Q: What does r²SCAN give for Pd3Pt3Sn2 [Pmmm]?
A: The ε2^inter(3 eV) is 15 and the ε2^inter(5 eV) is 6.6.

Task: estimate the r²SCAN+rVV10 shifted to the HSE06 gap result for Tl3BrCl2 [Immm].
Answer: n (E ∥ a, λ = 589 nm) 2.24, refractive index nb at 589 nm 2.25 and index of refraction for c-polarized light (589 nm) 2.24

Q: What does MACE-MPA-0 (machine-learned potential) give for a neutral vacancy on the O sublattice (V(O)) (site 2 of 4) in Au1 O8 Rb1 S2 [P-1] (pure-element reservoirs, 36-atom supercell)?
A: The formation energy is 1.80 eV.

Task: estimate the LDA+U result for Li1 Mn1 P1 [R-3m].
Answer: spin-spiral rotation angle per unit length (generalized Bloch theorem) 305 ° per nm

Q: What does r²SCAN give for ZnRuTaO6 [P42nm]?
A: The me* is 1.90 m_e.

Task: estimate the r²SCAN result for Au2 Cu1 Sc3 Zn3 [P-62m].
Answer: mean Bader atomic volume of scandium 11.2 Å³, mean Bader atomic volume of copper 17.0 Å³, mean Bader atomic volume of gold 27.4 Å³ and mean Bader atomic volume of zinc 17.1 Å³

Q: What does r²SCAN+rVV10 give for AgSc5Se8 [F-43m]?
A: The C11 is 81.8 GPa, the C12 is 59.1 GPa and the C44 is 23.7 GPa.

Q: What does r²SCAN with HSE06 band edges give for N vacancy in Li4Ca2MgSi2N6 [C2/m] (site 8j at 0.18 0.14 0.25) (remark: further charges may be stable)?
A: The (−1/0) charge transition level above the VBM is 3.87 eV, the (−1/0) charge transition level below the CBM is 0.72 eV, the (−3/−1) charge transition level above the VBM is 4.08 eV and the (−3/−1) charge transition level below the CBM is 0.51 eV.

Task: estimate the r²SCAN result for In6AsO12 [R-3].
Answer: C11 193 GPa, C12 95.7 GPa, C13 83.2 GPa, C33 228 GPa, C44 54.7 GPa and C14 -5.3 GPa

Task: estimate the HSE result for Li2 Nb2 O7 Sr1 [I4/mmm].
Answer: high-frequency dielectric constant ε∞ 4.40, n 2.10, Δn 0.090, reflectance R (hν < Eg) 0.126 and electronic polarizability 17.9 Å³ per formula unit

Task: estimate the PBEsol+DMFT result for hexagonal InFeO3 (at a pressure of 3 GPa) (remark: not the ground state).
Answer: highest long-lived on-site d-electron moment in the paramagnetic (PM) phase 4.671 μB and largest instantaneous d-electron local moment 4.701 μB

Q: What does r²SCAN+U give for Ca2 Co3 Fe1 O12 Sr2 [Pm]?
A: The magnetization is 0.68 T and the spin polarization at the Fermi level is 98 %.

Task: estimate the r²SCAN's bands fitted to HSE06's (with spin-orbit coupling) result for GeTe [Pnma].
Answer: HSE06 band gap of the underlying bands, including spin–orbit coupling 0.57 eV

Q: What does revPBE0 give for As1 Nb1 Ru1 [F-43m] (lattice parameters set to NbRuSb values)?
A: The theoretical Eg is 1.79 eV.

Task: estimate the r²SCAN result for Au8 Ga1 [Immm].
Answer: NN Au–Au separation 2.84 Å and minimum Au–Ga interatomic distance 2.87 Å

Task: estimate the r²SCAN+SOC result for Cu1 Ga1 O4 Pt1 [Imma] (remark: The undoped crystal's own electrons and holes change the coefficient by 10 μV/K or more up to 10¹⁹ per cm³ at 600 K and up to 10²⁰ at 900 K, and the second set's often at heavier doping and lower temperature too. Those values, of which some even have their sign reversed, hang on the gap, and on giving electrons and holes the same relaxation time. r2SCAN usually makes a gap too narrow. HSE06 gives these bands a gap of 1.43 eV; The holes are so heavy that they may hop rather than move in bands, which the calculation assumes).
Answer: σ/τ at zero doping and T = 300 K 0.00031 ×10¹⁸ per Ω m s, σ/τ at zero doping and T = 600 K 0.10 ×10¹⁸ per Ω m s and σ/τ at zero doping and T = 900 K 0.92 ×10¹⁸ per Ω m s